Calculations on 2H-SiC [P63mc] with HISS yield a computed bandgap energy Eg from HISS of 3.67 eV and a computed HISS minimum direct gap minus fundamental gap of 2.03 eV. In experiments on SiC (P63mc), the band gap is 3.2 eV (2H).